Calculated properties

Fe$_{2}$OsAl in #74; r2SCAN with spin-orbit coupling, self-consistent; MAE per unit volume K in r2SCAN with self-consistent spin-orbit coupling 1.34 MJ/m³; MAE per magnetic atom (r2SCAN, self-consistent) 0.217 meV